At the HSE06 level, LiBe₂GaSe₄ (space group #82) (temperature: 300) shows a κ_L along c at 300 K (HSE06, phonon BTE) of 18.05 W/mK. According to HSE06, CaTiO₂ (space group #194) (temperature: 300) has a κ_L along c at 300 K (HSE06, phonon BTE) of 25.37 W/mK and a Δκ_L/κ_L from natural to isotopically pure composition (HSE06, 300 K) of 5.0 %. According to HSE06, CaTa₂O₄ (space group #57) (temperature: 300) has a κ_L along c at 300 K (HSE06, phonon BTE) of 47.91 W/mK.